When PbSrSSe (P4/mmm) is calculated with r2SCAN0, the volume of the unit cell (Z = 1) is 113.7 Å³.
When magnesium chlorite (Ccce) is calculated with r2SCAN+rVV10, the unit-cell volume is 351.4 Å³ and the number of formula units Z is 4.
We ran r²SCAN on cinnabar CdTe (P3121) and found that its cell volume V is 188.6 Å³ and its number of formula units Z is 3.
When Zn2SnGeAs4 (I-4) is calculated with HSE06, the volume of the conventional unit cell is 386.1 Å³, the number of atoms in the cell is 16 and the volume per atom is 24.13 Å³.